Simulation summary

SevenNet-l3i5 (machine-learned potential) run on rhombohedral As2BaO11Ta2 in R-3m, applied [1-100]–[11-20] shear of +3% finished: energy relative to the unstrained cell = 2.289 meV/atom, shear stress = 1.504 GPa
PET-MAD-S 1.6 (machine-learned potential) run on orthorhombic AtH4N in Imm2, +2% (001) biaxial strain, out-of-plane dimension fixed finished: energy relative to the unstrained cell = 0.935 meV/atom, mean in-plane stress, positive in tension = 0.403 GPa
SevenNet-0+D3(BJ) (machine-learned potential) run on SnGeSSe3 in P3m1, +2.4% biaxial strain in the (0001) plane, other dimensions held finished: energy relative to the unstrained cell = 10.26 meV/atom, mean in-plane stress, positive in tension = 2.706 GPa
PET-MAD-S 1.6 (machine-learned potential) run on rhombohedral HgInPTe in R3m, +3% biaxial strain parallel to (10-10) finished: energy relative to the unstrained cell = 15.62 meV/atom, mean in-plane stress, positive in tension = 2.683 GPa
PET-OMAD-S+D3(BJ) (machine-learned potential) run on triclinic Br5Cs2Li2Na in P1, +3% axial strain along [100] at fixed cross-section (remark: doubtful) finished: energy relative to the unstrained cell = 2.216 meV/atom, uniaxial stress, positive in tension = 0.769 GPa
rMS-RPBEl run on cubic lead metasilicate in Pm-3m, -4.5% biaxial strain parallel to (001) finished: energy relative to the unstrained cell = 38.08 meV/atom, mean in-plane stress, positive in tension = -14.06 GPa
PBEsol+D3(BJ) run on cubic lanthanum aluminum oxide in Pm-3m, -1% biaxial strain parallel to (001) finished: energy relative to the unstrained cell = 2.973 meV/atom, mean in-plane stress, positive in tension = -4.681 GPa
HISS run on TiAl3-type Pd3V, +2% (001) biaxial strain, out-of-plane dimension fixed (remark: doubtful) finished: energy relative to the unstrained cell = 12.20 meV/atom, mean in-plane stress, positive in tension = 6.153 GPa
r2SCAN meta-GGA run on rhombohedral Ga2HfMgO6 in R3, -2.4% uniaxial deformation along [11-20] finished: energy relative to the unstrained cell = 4.389 meV/atom, uniaxial stress, positive in tension = -5.458 GPa
PET-MAD-S 1.6+D3(BJ) (machine-learned potential) run on magnesium aluminum oxide spinel, -1.6% biaxial strain parallel to (111) finished: energy relative to the unstrained cell = 7.059 meV/atom, mean in-plane stress, positive in tension = -7.695 GPa
r2SCAN meta-GGA run on monoclinic Au2Co2O6Te in C2/m, +1.5% biaxial strain parallel to (010) (remark: doubtful) finished: energy relative to the unstrained cell = 4.106 meV/atom
SevenNet-0 (machine-learned potential) run on IrO2 in P42/mnm, +1% uniaxial strain along [100] finished: energy relative to the unstrained cell = 0.280 meV/atom, uniaxial stress, positive in tension = 0.817 GPa
EAM (force field) run on monoclinic Fe2Ni5Pd2 in C2/m, +3% (010) biaxial strain, out-of-plane dimension fixed finished: energy relative to the unstrained cell = 19.08 meV/atom, mean in-plane stress, positive in tension = 7.905 GPa
MACE-MPA-0 (machine-learned potential) run on trigonal Al5GaN5P in P3m1, +1% biaxial strain parallel to (0001) finished: energy relative to the unstrained cell = 2.158 meV/atom, mean in-plane stress, positive in tension = 2.884 GPa
r2SCAN meta-GGA run on Cs3KAu2AsP in Pm, +2% biaxial strain in the (001) plane finished: energy relative to the unstrained cell = 1.374 meV/atom, mean in-plane stress, positive in tension = 0.303 GPa
CHGNet 0.3.0 (machine-learned potential) run on tetragonal Ni2Si2Zr in I4/mmm, +2% biaxial strain parallel to (001) finished: energy relative to the unstrained cell = 4.778 meV/atom, mean in-plane stress, positive in tension = 2.305 GPa
rVV10 run on InBiSe2 in R3m, +1% uniaxial strain along [1-100] finished: energy relative to the unstrained cell = 0.367 meV/atom, uniaxial stress, positive in tension = 0.385 GPa
DFT (PBEsol) run on orthorhombic silver dicyanamide in Pnma, -1% biaxial strain parallel to (001) finished: energy relative to the unstrained cell = 0.188 meV/atom, mean in-plane stress, positive in tension = -0.181 GPa
r2SCAN meta-GGA run on cubic silicon dioxide in Fd-3m, +1.5% uniaxial deformation along [111] finished: energy relative to the unstrained cell = 2.474 meV/atom, uniaxial stress, positive in tension = 3.309 GPa
vdW-DF3-opt1 run on monoclinic HfSe2Te2Zr in P2/m, +1.5% uniaxial deformation along [100] finished: energy relative to the unstrained cell = 0.636 meV/atom, uniaxial stress, positive in tension = 0.505 GPa
MACE-MPA-0 (machine-learned potential) run on trigonal Cu2PdTe6 in P-31m, +1.5% (0001) biaxial strain, out-of-plane dimension fixed finished: energy relative to the unstrained cell = 4.471 meV/atom, mean in-plane stress, positive in tension = 1.893 GPa
r2SCAN meta-GGA run on orthorhombic tetraindium tritelluride in Pnnm, -3% biaxial strain parallel to (100) finished: energy relative to the unstrained cell = 13.13 meV/atom, mean in-plane stress, positive in tension = -2.180 GPa
PET-OMAD-S (machine-learned potential) run on ZB gallium(III) arsenide, applied [001]–[110] shear of +2.25% finished: energy relative to the unstrained cell = 1.796 meV/atom, shear stress = 1.125 GPa
MACE-MPA-0 (machine-learned potential) run on tetragonal Au4Ti in I4/m, +1.5% axial strain along [100] at fixed cross-section finished: energy relative to the unstrained cell = 2.107 meV/atom, uniaxial stress, positive in tension = 2.515 GPa
DFT (PBEsol) run on monoclinic zirconium molybdate in C2/c, +1% uniaxial deformation along [100] finished: energy relative to the unstrained cell = 0.348 meV/atom, uniaxial stress, positive in tension = 0.925 GPa
DFT (PBEsol) run on orthorhombic BaBi2CaZn in Cmc21, +1.5% (001) biaxial strain, out-of-plane dimension fixed finished: energy relative to the unstrained cell = 4.226 meV/atom, mean in-plane stress, positive in tension = 1.378 GPa
DFT (PBEsol) run on triclinic HgTe3Zn2 in P1, -1.2% uniaxial deformation along [001] finished: energy relative to the unstrained cell = 0.706 meV/atom, uniaxial stress, positive in tension = -0.705 GPa
DFT (PBEsol) run on trigonal S2SeZn3 in P3m1, +3% (0001) biaxial strain, out-of-plane dimension fixed finished: energy relative to the unstrained cell = 17.91 meV/atom, mean in-plane stress, positive in tension = 4.625 GPa
LDA+U run on zinc-blende ZnSe in F-43m, +0.75% uniaxial strain along [110] finished: energy relative to the unstrained cell = 0.279 meV/atom, uniaxial stress, positive in tension = 0.633 GPa
PET-OMat-S+D3(BJ) (machine-learned potential) run on ceria (cerium(IV) oxide), +1% biaxial strain parallel to (111) finished: energy relative to the unstrained cell = 1.836 meV/atom, mean in-plane stress, positive in tension = 2.163 GPa
GFN1-xTB (tight binding) run on trigonal AsGa3P2 in P3m1, -1.5% biaxial strain parallel to (0001) finished: energy relative to the unstrained cell = 4.786 meV/atom, mean in-plane stress, positive in tension = -2.290 GPa
EAM (force field) run on tetragonal Co2CuTi3 in P4/mmm, applied [001]–[100] shear of +2.25% finished: energy relative to the unstrained cell = 1.993 meV/atom, shear stress = 1.976 GPa